First-principles data

MnFe2Co (Cmmm) by DFT (PBEsol) (remark: another spin order may be lower) → total magnetic moment per formula unit 7.29 μB
Ba4Cu3O7 (P42/mmc) by r2SCAN+U → total magnetic moment per formula unit 0.00 μB
LiOH·H2O (Pmc21) by r2SCAN+rVV10 → total magnetic moment per formula unit 0.00 μB
FeMn3Pt3 (P1) by DFT-LDA → total magnetic moment per formula unit 0.00 μB
TiTaIrPtGe2 (R3m) by HSE06 hybrid DFT → total magnetic moment per formula unit 0.00 μB
ilmenite-type MnNiO3 by PW91 (remark: not the ground state) → total magnetic moment per formula unit 5.0 μB
C40 TaSi2 (P6422) by OFR2 → total magnetic moment per formula unit 0.00 μB
LaScFe4 (F-43m) by PW91 (remark: another spin order may be lower) → total magnetic moment per formula unit 7.41 μB
Cr3Rh3SiP2 (P-62m) by DFT (PBE) → total magnetic moment per formula unit 0.00 μB
rock-salt CrN by DFT (PBE) (remark: not the ground state) → total magnetic moment per formula unit 2.54 μB
Tb(CN2)F (Cmcm) by HSE06 hybrid DFT (remark: 4f moments left out) → total magnetic moment per formula unit 0.00 μB
Ni18TlAl12Te2 (P4/mmm) by r2SCAN meta-GGA → total magnetic moment per formula unit 0.00 μB
Gd2Si2O7 (P21/c) by r2SCAN meta-GGA → total magnetic moment per formula unit 0.00 μB
SnIrSe (Pbca) by optB86b-vdW → total magnetic moment per formula unit 0.00 μB
Mn2MoGa (P4/mmm) by r2SCAN meta-GGA → total magnetic moment per formula unit 5.53 μB
WO2(SO4) (Pc) by r2SCAN+D4 → total magnetic moment per formula unit 0.00 μB
Rh3PbBiS2 (R-3m) by r2SCAN meta-GGA (remark: the magnetic order is undecided) → total magnetic moment per formula unit 0.54 μB
CaC2 (P2) by r2SCANh → total magnetic moment per formula unit 0.00 μB
Fe3Pt12Al (P4/mmm) by optB88-vdW (remark: not the ground state) → total magnetic moment per formula unit 12.41 μB
PbMnF8 (C2/m) by r2SCAN+rVV10 → total magnetic moment per formula unit 0.00 μB
CaSb2VO6 (R3) by PBE+U (remark: another spin order may be lower) → total magnetic moment per formula unit 1.0 μB
Ta3W13 (Pm-3m) by r2SCAN meta-GGA → total magnetic moment per formula unit 0.00 μB
Ta2V3Si (P63/mmc) by r2SCAN meta-GGA → total magnetic moment per formula unit 0.00 μB
RhCo4 (I4/m) by r2SCAN meta-GGA → total magnetic moment per formula unit 8.57 μB